{"formula": "C30H30N6O4", "sg": "P-1, No. 2", "xc": "r²SCAN+rVV10", "conduction-band effective mass at 18° to the b direction [m_e]": 9.6, "effective mass of electrons at an angle of 21° to the normal of the (100) plane [m_e]": 15}
{"formula": "Cu2InCrO4", "sg": "P-3m1, No. 164", "xc": "r²SCAN+U", "in-plane electron effective mass m*ab [m_e]": 0.48, "electron effective mass along [001] [m_e]": 0.82}
{"formula": "K6Co2O5", "sg": "P42/mnm, No. 136", "xc": "r²SCAN+U", "in-plane electron effective mass m*ab [m_e]": 0.64, "electron effective mass along [001] [m_e]": 0.61}
{"formula": "CH6N6O5", "sg": "P-1, No. 2", "xc": "r²SCAN+rVV10", "effective mass mn* for electrons 9° away from [01−1] [m_e]": 8.6, "effective mass mn* for electrons 2° away from [011] [m_e]": 29}
{"formula": "Ba2LaNbO6", "sg": "R-3", "xc": "DFT-r2SCAN", "in-plane electron effective mass m*ab [m_e]": 0.92, "electron effective mass along [001] [m_e]": 0.89}
{"formula": "BaHI2", "sg": "C2/m, No. 12", "xc": "r²SCAN+rVV10", "me* along b [m_e]": 0.51, "electron effective mass me* at 9° from a [m_e]": 0.75, "electron effective mass at 9° from the normal to the ab plane [m_e]": 1.6}
{"formula": "hydrogen iodide", "sg": "C2/c, No. 15", "xc": "r²SCAN+rVV10", "electron effective mass at 2° from the normal to the ab plane [m_e]": 2.6, "electron effective mass perpendicular to that direction [m_e]": 0.39}
{"formula": "NaAg3O2", "sg": "Ibam, No. 72", "xc": "DFT-r2SCAN", "electron effective mass along [001] [m_e]": 0.84, "me* along b [m_e]": 1.1, "me* along a [m_e]": 1.3}